Simulation summary

Formula & Symmetry & Theory & Result \\
\hline
MgGaN & #129 & r²SCAN & dν/dP of the highest-wavenumber mode 4.8 cm-1/GPa; mode Grüneisen parameter γ(ω_max) 0.69; γ_min for phonon modes with ω ≥ 50 cm-1 0.3; modulus of volume elasticity 113 GPa \\
BaCm(CO3)2F & R-3m & r²SCAN & splitting between the top valence band and the next same-spin band 0.07 eV \\